According to LDA, ordered Cs0.5K0.5SbO2 (#5) (remark: doubtful: it relaxed to a cell whose proportions differ from the given one's by over 8%) has an atomic volume of 20.7 Å^3/atom.